Q: What does r2SCAN+rVV10 give for hexagonal GeNSc<sub>2</sub> in P6<sub>3</sub>/mmc, no. 194?
A: The density is 4.81 g/cm³, the energy above competing phases is 101 meV/atom, the cohesive energy is 5.81 eV/atom and the states at Fermi level is 0.26 per eV per atom.

Task: estimate the r²SCAN result for cubic Al<sub>6</sub>Ca<sub>4</sub>O<sub>12</sub>S in I-43m, no. 217.
Answer: density 2.47 g/cm³, energy above competing phases 11 meV/atom and cohesive energy 6.15 eV/atom

Task: estimate the r2SCAN+rVV10 result for a-AlLaHfOx (Al:La:Hf = 75:18:7) (remark: a learned potential made the glass).
Answer: density 4.467 g/cm³, Young's modulus 128.477 GPa, mean coordination of the cations 5.198, mean bond length 2.023 Å and formation energy -3.380 eV/atom

Task: estimate the r2SCAN+rVV10 result for PtSe in P42/mmc.
Answer: density 10.66 g/cm³ and cohesive energy 4.75 eV/atom

Task: estimate the r²SCAN result for monoclinic hafnium tin oxide Hf<sub>3</sub>SnO<sub>8</sub> in P2, no. 3.
Answer: density 8.90 g/cm³, energy above competing phases 34 meV/atom and cohesive energy 7.04 eV/atom

Q: What does r2SCAN+rVV10 give for non-crystalline GeSbSeS (atomic ratio Ge:Sb:Se:S = 20:22:43:15) (remark: a learned potential made the glass)?
A: The density is 4.59 g/cm³.

Q: What does r²SCAN give for cubic yttrium iridium germanide Y<sub>4</sub>Ir<sub>7</sub>Ge<sub>6</sub> in Im-3m, no. 229?
A: The density is 12.15 g/cm³, the energy above competing phases is -71 meV/atom, the cohesive energy is 6.21 eV/atom and the states at Fermi level is 0.30 per eV per atom.

Q: What does r²SCAN give for monoclinic scandium sulfide Sc<sub>6</sub>S<sub>5</sub> in C2/m, no. 12?
A: The density is 3.48 g/cm³, the energy above competing phases is 4 meV/atom, the cohesive energy is 5.47 eV/atom and the states at Fermi level is 0.44 per eV per atom.

Task: estimate the r²SCAN result for tetragonal barium lanthanum iridium germanide BaLaIr<sub>2</sub>Ge<sub>2</sub> in P4mm, no. 99.
Answer: density 9.214 g/cm³, mean distance to the nearest neighbour 2.739 Å, lattice constant a 4.226 Å, lattice constant c 8.134 Å and mean distance from the Ir site to its 4 nearest neighbours 2.519 Å

Task: estimate the r²SCAN result for orthorhombic barium copper scandium oxide Ba<sub>4</sub>Cu<sub>2</sub>Sc<sub>2</sub>O<sub>9</sub> in Fmmm, no. 69.
Answer: density 5.56 g/cm³, energy above competing phases 8 meV/atom and cohesive energy 5.62 eV/atom

Q: What does r²SCAN give for KGaP2O7 in P21/c?
A: The density is 3.32 g/cm³.

Q: What does r²SCAN give for orthorhombic intermetallic Mo<sub>3</sub>Ru<sub>4</sub>Al in Cmmm, no. 65?
A: The density is 10.48 g/cm³, the mean distance to the nearest neighbour is 2.584 Å, the lattice constant a is 6.741 Å, the lattice constant b is 11.69 Å, the lattice constant c is 2.892 Å and the mean distance from the Mo site to its first shell of neighbours is 2.826 Å.

Q: What does r²SCAN give for Mg4Pd2GaAl in P-62m?
A: The density is 4.721 g/cm³, the mean distance to the nearest neighbour is 2.688 Å, the lattice constant a is 7.592 Å and the lattice constant c is 8.599 Å.

Q: What does r²SCAN give for monoclinic ordered Ga<sub>0.5</sub>Al<sub>1.5</sub>O<sub>3</sub> in Cm, no. 8?
A: The density is 4.26 g/cm³, the energy above competing phases is 19 meV/atom and the cohesive energy is 6.04 eV/atom.

Q: What does PBEsol give for SrCu2Ga in R-3m?
A: The density is 5.83 g/cm³, the energy above competing phases is -23 meV/atom and the states at Fermi level is 0.47 per eV per atom.

Task: estimate the r2SCAN+rVV10 result for non-crystalline GeAsSe (atomic ratio Ge:As:Se = 10:17:73) (remark: a learned potential made the glass).
Answer: density 4.260 g/cm³, Young's modulus 13.079 GPa, mean coordination 2.370, mean bond length 2.395 Å and formation energy -0.059 eV/atom

Q: What does r2SCAN+rVV10 give for non-crystalline GeAsSe (atomic ratio Ge:As:Se = 19:45:36) (remark: a learned potential made the glass)?
A: The density is 4.573 g/cm³, the Young's modulus is 24.464 GPa, the mean coordination is 2.833, the mean bond length is 2.445 Å and the formation energy is -0.033 eV/atom.

Q: What does HSE06 give for rhombohedral gallium bismuth aluminum oxide GaBiAl<sub>2</sub>O<sub>6</sub> in R3, no. 146 (superlattice with 1/1 periodicity)?
A: The density is 7.020 g/cm³, the mean distance to the nearest neighbour is 1.934 Å, the lattice constant a is 5.127 Å, the lattice constant c is 13.36 Å, the mean distance from Bi to its 6 nearest neighbours is 2.366 Å and the mean distance from Ga to its 6 nearest neighbours is 2.033 Å.

Task: estimate the r²SCAN result for AgInSi2As4 in I-4.
Answer: density 5.10 g/cm³, energy above competing phases 34 meV/atom and cohesive energy 3.39 eV/atom

Task: estimate the r2SCAN+rVV10 result for hexagonal mercury gallium selenide HgGa<sub>2</sub>Se<sub>2</sub> in P-6m2, no. 187.
Answer: density 6.29 g/cm³ and cohesive energy 2.94 eV/atom

Task: estimate the r2SCAN+rVV10 result for non-crystalline GeTeSe (atomic ratio Ge:Te:Se = 5:55:40) (remark: a learned potential made the glass).
Answer: density 5.21 g/cm³

Task: estimate the r²SCAN result for rhombohedral AsSc<sub>2</sub>Te in R-3m, no. 166.
Answer: density 5.29 g/cm³, energy above competing phases 38 meV/atom, cohesive energy 4.81 eV/atom and states at Fermi level 0.47 per eV per atom

Task: estimate the PBEsol result for monoclinic Ge<sub>3</sub>S<sub>3</sub>SeSn<sub>3</sub>Te<sub>2</sub> in Cm, no. 8.
Answer: density 5.677 g/cm³, mean distance to the nearest neighbour 2.670 Å, lattice constant a 17.90 Å, lattice constant b 4.071 Å, lattice constant c 8.229 Å and β of the conventional cell 101.5 °

Task: estimate the r²SCAN result for orthorhombic lutetium sulfide Lu<sub>2</sub>S<sub>3</sub> in Fddd, no. 70.
Answer: density 6.145 g/cm³, mean distance to the nearest neighbour 2.665 Å, lattice constant a 7.738 Å, lattice constant b 10.83 Å, lattice constant c 23.02 Å and mean distance from the Lu site to its 6 nearest neighbours 2.683 Å
Experimentally, Lu2S3 (rhombohedral, R-3c) has a density of 6.26 g/cm³ (298 K).